DFT results

Q: What does r²SCAN give for BiCu$_2$O$_4$(211) in I4$_1$/a, #88?
A: The valence band maximum below the vacuum level is 5.44 eV.

Q: What does a search for surface states (r²SCAN+rVV10) give for CuGa$_3$As$_2$Se$_2$ in P$\bar{4}$m2, #115?
A: The theoretical extension of empty surface states into the gap from the conduction band edge is 0.00 eV, the theoretical extent of occupied surface states into the band gap is 0.00 eV and the theoretical part of the energy gap E$_g$ taken up by surface states is 0.00 eV.

Q: What does r²SCAN + SOC give for holes in BaCu2SnS4 in P3121 (remark: The undoped crystal's own electrons and holes change the coefficient by 10 μV/K or more up to 10¹⁹ per cm³ at 900 K, and the second set's often at heavier doping and lower temperature too. Those values, of which some even have their sign reversed, hang on the gap, and on giving electrons and holes the same relaxation time. r2SCAN usually makes a gap too narrow. HSE06 gives these bands a gap of 1.60 eV)?
A: The S (600 K, doping 1e+18 cm⁻³) is 626 uV/K, the S (600 K, doping 1e+19 cm⁻³) is 434 uV/K, the S (600 K, doping 1e+20 cm⁻³) is 245 uV/K and the S (600 K, doping 1e+21 cm⁻³) is 101 uV/K.

Q: What does r²SCAN give for La$_2$ZnGe$_3$ in Fmmm, #69?
A: The CIELAB lightness L* is 74, the a* value is 2, the b* is 5 and the CIELAB chroma is 5.

Q: What does HSE give for LaErCu$_2$Si$_2$ in P$\bar{3}$m1, #164?
A: The average DOS within approximately ±0.2 eV of the Fermi level is 0.221 states/eV per atom, the spin polarization around the Fermi energy is 9.93 % and the highest spin moment of any atom is 3.027 μ_B.

Q: What does r²SCAN give for BaAl$_2$ in Imma, #74?
A: The per-atom electron population of the occupied Ba(5p) states is 5.9, the occupied Ba 5p band centre relative to E$_F$ is -14.06 eV, the per-atom electron population of the occupied Al(3p) states is 2.6 and the occupied Al 3p band centre relative to E$_F$ is -2.37 eV.

Q: What does SevenNet-0 (machine-learned potential) give for TiTaMo$_4$ in F$\bar{4}$3m, #216?
A: The polycrystalline longitudinal elastic wave velocity v$_l$ is 4.771 km/s, the polycrystalline transverse sound velocity is 1.622 km/s and the elastic Debye temperature θ$_D$ is 212.6 K.

Q: What does r²SCAN give for HfTi3O8 in P2/m?
A: The cell volume per atom is 10.9 Å3/atom.

Task: estimate the r²SCAN+U result for NiSeO3 in Pnma.
Answer: RMS atomic displacement (Ni, a axis, 298 K) 0.073 angstrom, root mean square displacement (RMSD) of Ni along the crystallographic b axis at 298 K 0.071 angstrom, u$_{rms}$,∥c(Ni, 298 K) 0.071 angstrom, RMS atomic displacement (Se, a axis, 298 K) 0.063 angstrom, root mean square displacement (RMSD) of Se along the crystallographic b axis at 298 K 0.069 angstrom and u$_{rms}$,∥c(Se, 298 K) 0.062 angstrom

Q: What does r²SCAN + SOC give for Fr4KBr5 in I4/m?
A: The r2SCAN+SOC band gap is 4.27 eV.

Q: What does r²SCAN+rVV10 give for C$_{18}$H$_{16}$O$_5$ in P$\bar{1}$, #2?
A: The energy above the convex hull is 249 meV per atom, the E$_{coh}$ is 5.09 eV/atom and the theoretical density is 1.48 g/cm^3.

Q: What does r²SCAN+rVV10 give for ErSI in Pmmn?
A: The average electron effective mass is 0.85 m_0.

Task: estimate the r²SCAN+rVV10 result for a-Hf$_{0.4}$Ta$_{0.35}$Si$_{0.25}$O$_{2.17}$ (remark: a learned potential made the glass).
Answer: Cahill minimum lattice thermal conductivity at room temperature 0.84 W/(m K), glass-limit thermal conductivity from Cahill's formula for T ≫ Θ$_D$ 0.92 W/(m K), speed of sound (longitudinal) 4.41 km/s and transverse sound velocity v$_t$ 2.39 km/s

Task: estimate the r²SCAN+DMFT at 600 K with a fixed double counting result for Ti$_2$FeRh$_2$Sn$_2$ in R3m, #160 (double counting: fixed, bands: r2scan, kelvin: 600).
Answer: relative DMFT spectral weight of the magnetic ions at the poorer gap edge (taken as 0 for no gap or a gap set by a wide band) 0.00 %

Q: What does r²SCAN+U give for rhombohedral iron(III) fluoride in R$\bar{3}$c, #167 (calculated at 300 K)?
A: The median phonon MFP for thermal transport is 11 nm, the κ-weighted median phonon speed is 3.0 km/s and the median phonon lifetime (heat-carrying modes) is 3.9 ps.

Task: estimate the optB88-vdW result for La$_2$GeBr$_2$ in R$\bar{3}$m, #166 (remark: without LO-TO splitting).
Answer: maximum zone-center phonon frequency (no LO-TO splitting) 180 1/cm

Q: What does r²SCAN give for Sc$_4$PTe$_2$S in P2/m, #10?
A: The average interband dielectric loss factor ε″ over the 800–2500 nm band is 13.

Task: estimate the r²SCAN+rVV10 result for cubic perovskite cesium calcium bromide in Pm$\bar{3}$m, #221.
Answer: energy above the convex hull 0.0 meV per atom, E$_{coh}$ 3.74 eV/atom and theoretical density 3.79 g/cm^3
When CsCaBr3 (Pm-3m) is measured, the density is 3.72 g/cm³ (Eu2+-doped).

Q: What does r²SCAN give for ThMn$_4$C$_4$ in I4/m, #87?
A: The magnetization M is 1.10 μ_B/atom.

Q: What does r²SCAN with HSE06 band edges give for $\mathrm{Ta_{i}}$ in orthorhombic tantalum(V) nitride (chemical potentials set by the host's decomposition products) (remark: further charges may be stable)?
A: The E$_f$(q = +5, E$_F$ = E$_{VBM}$) is -6.91 eV, the E$_f$(q = +4, E$_F$ = E$_{VBM}$) is -5.35 eV, the E$_f$(q = +3, E$_F$ = E$_{VBM}$) is -3.53 eV and the E$_f$(q = +2, E$_F$ = E$_{VBM}$) is -1.52 eV.

Task: estimate the r²SCAN result for PdAu$_4$Zn in C2/m, #12.
Answer: mean Pd Bader volume 15.5 Å3, mean Au Bader volume 18.0 Å3 and mean Zn Bader volume 11.4 Å3

Q: What does HSE give for a nearest-neighbor $\mathrm{C_{Si}}$–$\mathrm{Li_{i}}$ pair in c-silicon (remark: shallow levels aren't counted)?
A: The sole stable charge state q is 1 e.

Q: What does r²SCAN give for manganese orthovanadate in P$\bar{1}$, #2 (at the lattice parameters of Zn$_3$V$_2$O$_8$)?
A: The lowest zone-centre optic mode frequency (negative when imaginary) is -70.93 1/cm.

Task: estimate the GGA-PBEsol result for Na$_2$PtO$_2$ in P$\bar{3}$m1, #164 (at the lattice parameters of Na$_2$NiO$_2$).
Answer: average DOS within approximately ±0.2 eV of the Fermi level 0.797 states/eV per atom

Q: What does r²SCAN give for CaAl$_2$F$_8$ in C2/c, #15?
A: The cell volume per atom is 12.3 Å3/atom.

Task: estimate the GGA-PBEsol result for SrRu$_2$O$_6$ in P$\bar{3}$1m, #162 (-1.5% (0001) biaxial strain).
Answer: lowest zone-centre optic mode frequency (negative when imaginary) 108.0 1/cm

Q: What does rev-vdW-DF2 give for GeSi$_{15}$F$_{64}$ in P$\bar{4}$3m, #215?
A: The theoretical density is 2.20 g/cm^3 and the energy above the convex hull of competing phases is 0 meV per atom.

Task: estimate the r²SCAN result for SrPd6Al4 in P-6m2.
Answer: Pd–Al nearest-neighbor distance 2.52 angstrom and Sr–Pd nearest-neighbor distance 3.22 angstrom

Task: estimate the LDA result for TaWTiRu in F$\bar{4}$3m, #216.
Answer: average DOS within approximately ±0.2 eV of the Fermi level 0.525 states/eV per atom, average v$_F$ 4.882 10⁵ m/s, modulus of rigidity (Hill average) 89.38 GPa, E$_{VRH}$ 240.6 GPa, elastic modulus C$_{11}$ 413.5 GPa and elastic modulus C$_{12}$ 184.2 GPa

Q: What does r²SCAN+rVV10 give for Cs2Li2HfSe4 in C222?
A: The theoretical density is 4.60 g/cm^3, the energy above the convex hull of competing phases is 16 meV per atom and the E$_{coh}$ is 4.02 eV/atom.

Q: What does r²SCAN give for TaW$_5$Mo$_6$ in Immm, #71?
A: The G is 139 GPa, the elastic modulus is 359 GPa, the Poisson's ratio is 0.29, the theoretical density is 14.6 g/cm^3, the bulk modulus −V(∂P/∂V) is 288 GPa and the universal anisotropic index is 0.14.

Task: estimate the r²SCAN shifted to the HSE06 gap result for LaAuO$_2$ in R$\bar{3}$m, #166.
Answer: RI (long-wavelength limit) 2.14, high-frequency relative permittivity 4.60, n at 589 nm 2.23, double refraction at long wavelengths 0.050, birefringence Δn at 589 nm 0.076 and V$_d$ 19